Compound	Symmetry	Case	Method	Remark	Result
Ti4Mo3	Cm	P = 10 GPa	PBEsol+DMFT	-	Sommerfeld coefficient γ 23.121 mJ/(mol K²)
Mn3CrO8	P63mc	-	r2SCAN+U	-	phonon contribution to the entropy (T = 50 K) 5 J/(mol K); phonon contribution to the entropy (T = 100 K) 24 J/(mol K); phonon contribution to the entropy (T = 200 K) 90 J/(mol K); phonon contribution to the entropy (T = 298 K) 161 J/(mol K); phonon contribution to the entropy (T = 600 K) 332 J/(mol K); phonon contribution to the entropy (T = 1000 K) 475 J/(mol K)
Sr2Pd4GeSb3	P-4m2	-	r²SCAN	-	energy above the convex hull 6 meV atom⁻¹; cohesive energy of the solid 3.95 eV/atom; density of states at the Fermi level 0.52 per eV per atom; bare linear specific-heat coefficient γ_b 12.4 mJ/(mol K²); theoretical density 7.66 g/cm³; energy of formation including the spin-orbit interaction -0.794 eV/atom
Ca4Ag3F12	Im-3	-	r²SCAN	-	isochoric heat capacity C_V at T = 50 K 131 J/(mol K); isochoric heat capacity C_V at T = 100 K 256 J/(mol K); isochoric heat capacity C_V at T = 200 K 384 J/(mol K); isochoric heat capacity C_V at T = 298 K 428 J/(mol K); isochoric heat capacity C_V at T = 600 K 462 J/(mol K); isochoric heat capacity C_V at T = 1000 K 469 J/(mol K)
Ru12Al2Ge	I4/m	-	PBEsol+DMFT	-	Sommerfeld coefficient γ 57.64 mJ/(mol K²)
VSe2 (vanadium(IV) selenide)	P63mc	-	PBEsol+DMFT	-	Sommerfeld coefficient γ 14.079 mJ/(mol K²)
Cs3RbSc2Br9	P-3m1	-	r2SCAN+rVV10	-	energy above the convex hull 51 meV atom⁻¹; cohesive energy of the solid 3.63 eV/atom; density of states at the Fermi level 0.22 per eV per atom; bare linear specific-heat coefficient γ_b 8.0 mJ/(mol K²); theoretical density 3.85 g/cm³
KAg2IrBr8	P-1	-	r2SCAN+rVV10	-	energy above the convex hull 38 meV atom⁻¹; cohesive energy of the solid 2.82 eV/atom; density of states at the Fermi level 0.45 per eV per atom; bare linear specific-heat coefficient γ_b 12.6 mJ/(mol K²); theoretical density 5.41 g/cm³; energy of formation including the spin-orbit interaction -0.592 eV/atom
V3Mo5	Im-3m	-	r²SCAN	-	lowest zone-centre optic mode frequency (negative when imaginary) 188.6 1/cm; linear CTE α_avg (300 K) 5.556 10⁻⁶/K; average Grüneisen parameter at 300 K 1.586; isobaric heat capacity at 300 K 186.24 J/(mol K); entropy at 298.15 K 211.84 J/(mol K)
IrPt	R-3m	-	PBEsol	-	entropy at 298.15 K 76.82 J/(mol K)
glassy indium-germanium-tellurium (13 at.% In, 47 at.% Ge and 40 at.% Te)	-	-	r2SCAN+rVV10	a learned potential made the glass	vibrational entropy at 300 K 5.28 k_B per atom; zero-point energy (ZPE) 22.5 meV atom⁻¹
LaMgCo2Ge2	P4mm	-	r²SCAN	-	energy above the convex hull 100 meV atom⁻¹; cohesive energy of the solid 4.20 eV/atom; density of states at the Fermi level 0.52 per eV per atom; bare linear specific-heat coefficient γ_b 7.38 mJ/(mol K²); theoretical density 6.36 g/cm³
Y2SnSe4	C2/m	-	r2SCAN+rVV10	-	phonon contribution to the entropy (T = 50 K) 44.1 J/(mol K); phonon contribution to the entropy (T = 100 K) 117.6 J/(mol K); phonon contribution to the entropy (T = 200 K) 221.9 J/(mol K); phonon contribution to the entropy (T = 298 K) 288.4 J/(mol K); phonon contribution to the entropy (T = 600 K) 408.1 J/(mol K); phonon contribution to the entropy (T = 1000 K) 497.0 J/(mol K)
Y2IrCu	P4/mmm	-	r²SCAN	-	energy above the convex hull 60 meV atom⁻¹; cohesive energy of the solid 5.39 eV/atom; density of states at the Fermi level 0.58 per eV per atom; bare linear specific-heat coefficient γ_b 5.48 mJ/(mol K²); theoretical density 8.89 g/cm³; energy of formation including the spin-orbit interaction -0.565 eV/atom
TlPm2I2	R-3m	-	r2SCAN+rVV10, harmonic, at constant volume	-	r2SCAN harmonic phonon heat capacity at 298 K 122.5 J/(mol K)
Cr6NiIr5	Immm	-	r²SCAN	-	energy above the convex hull 6 meV atom⁻¹; cohesive energy of the solid 5.30 eV/atom; density of states at the Fermi level 1.17 per eV per atom; bare linear specific-heat coefficient γ_b 33.0 mJ/(mol K²); theoretical density 13.86 g/cm³; energy of formation including the spin-orbit interaction -0.203 eV/atom